Ru2Sr2GeSi (P4mm) by DFT (r2SCAN) -> formation energy per atom -0.59 eV atom⁻¹
Hf4InN2S (P-6m2) by DFT (r2SCAN) -> average interband ε₂ between 800 and 2500 nm 38
SnPtSe4 (C2/m), holes in the valence band by r²SCAN + SOC (remark: The undoped crystal's own electrons and holes change the coefficient by 10 μV/K or more up to 10¹⁹ per cm³ at 900 K, and the second set's often at heavier doping and lower temperature too. Those values hang on the gap, and on giving electrons and holes the same relaxation time. r2SCAN usually makes a gap too narrow. HSE06 gives these bands a gap of 0.99 eV) -> max. power factor/τ (T = 300 K) 3.7 ×10¹⁰ W/(m K² s), max. power factor/τ (T = 600 K) 11 ×10¹⁰ W/(m K² s), max. power factor/τ (T = 900 K) 21 ×10¹⁰ W/(m K² s)
Mg2STe (P3m1) by CAM-B3LYP -> wavenumber of the lowest-lying optical phonon at the Brillouin zone centre (negative if imaginary) 72.76 1/cm
TaCs2SeCl5 (I4mm) by r²SCAN+rVV10 -> dNN(Ta–Se) 2.34 angstrom, dNN(Ta–Cl) 2.41 angstrom, dNN(Cs–Se) 3.63 angstrom
Pd3IrZr2Si4 (P-4m2) by r²SCAN+rVV10 -> electronic density of states near the Fermi level (within about 0.2 eV) 0.237 states/eV per atom
NiFeNbAs (P21) by r²SCAN+rVV10 -> net magnetic moment μ 0.00 μB/atom
Ba2Rh2Sn3 (C2/m) by DFT (r2SCAN) -> L* 73, redness (a*) 0.00, CIE 1976 b* coordinate 1, CIELAB chroma C* 1
Zn2SiO5 (Imm2) by DFT (r2SCAN) -> electric field gradient (EFG) Vzz at zinc nuclei -2.25 ×10²¹ V/m², Zn-site field-gradient asymmetry parameter 0.60, absolute value of the nuclear quadrupole coupling constant of zinc 6.64 MHz, highest pure quadrupole resonance frequency of zinc 1.88 MHz, electric field gradient (EFG) Vzz at silicon nuclei 1.42 ×10²¹ V/m², Si-site field-gradient asymmetry parameter 0.26
MoSr3N4 (Pmn21) by DFT (r2SCAN) -> energy above the convex hull 59 meV/atom, cohesion energy 4.84 eV atom⁻¹, mass density 4.47 g/cm^3
Co2N (Pnnm), +1.8% shear strain between [001] and [100] by DFT (PBEsol) -> electronic density of states near the Fermi level (within about 0.2 eV) 0.876 states/eV per atom, total energy per atom referenced to zero strain 1.040 meV/atom, τ_shear 2.107 GPa
amorphous Si50Al32Mg18 oxide by a learned potential -> ρ 2.518 g/cm^3, total atomic number density 75.243 atoms/nm³, mean cationic coordination number 4.215
NiMnP2O7 (C2) by r²SCAN+U -> pressure derivative of the highest mode frequency 5.3 cm-1/GPa, −d ln ω_max/d ln V 0.65, γ_min for phonon modes with ω ≥ 50 cm-1 -0.8, B0 135 GPa
Li3BiTe4 (Cmmm) by DFT (PBEsol) -> electronic density of states near the Fermi level (within about 0.2 eV) 0.188 states/eV per atom
RbTeS3 (P-1) by r²SCAN+rVV10 -> mh* at 5° from [10−1] 1.6 m_0, mh* at 25° from [1−11] 6.4 m_0, mh* at 17° from [111] 16 m_0
zinc telluride (110) (F-43m)/gallium antimonide (110) (F-43m) interface by r²SCAN+rVV10 -> W_sep 1.07 J m-2, minimum distance across the interface 2.60 angstrom, interface dipole barrier 0.03 eV
SrZrF6 (Cmme), O on F's site, site 8m at 0 0.08 0.15 by r²SCAN with HSE06 band edges -> (3+/2+) defect level above the top of the valence band 1.00 eV, (3+/2+) defect level below the bottom of the conduction band 7.72 eV, (2+/+) defect level above the top of the valence band 1.54 eV, (2+/+) defect level below the bottom of the conduction band 7.18 eV, (+/0) defect level above the top of the valence band 1.96 eV, (+/0) defect level below the bottom of the conduction band 6.76 eV
Ca2YAgAu2In3 (Amm2) by DFT (r2SCAN) -> product of resistivity and electron mean free path along the least favourable axis 26.8 ×10⁻¹⁶ Ω m²
SmTlGeS4 (P21/m) by r²SCAN+rVV10 -> effective electron mass in the b direction 0.52 m_0, effective mass mn* for electrons 17° away from the a axis 0.55 m_0, electron effective mass in a direction tilted 17 degrees from the perpendicular to the ab plane 1.6 m_0
PtCo2Ti (P4/mmm) by r²SCAN + SOC -> spin magnetisation 0.42 T
In2PdY6 (P-62m) by DFT-LDA -> electronic density of states near the Fermi level (within about 0.2 eV) 1.557 states/eV per atom
PoBiBr (P3m1), ε = +3% along [11-20], all other strain components zero by optB88-vdW -> average electron effective mass 0.14 m_0
CuSb2Xe2F16 (P21/c) by r²SCAN+U+rVV10 -> Xe 5p electron count per atom (filled states) 4.6, centroid of the occupied Xe 5p PDOS (E_VBM = 0) -1.78 eV, F 2p electron count per atom (filled states) 5.6, centroid of the occupied F 2p PDOS (E_VBM = 0) -2.58 eV
potassium hexafluorotechnetate(IV) (P42/mnm) by hybrid DFT (HSE06) -> calculated Eg^dir 5.90 eV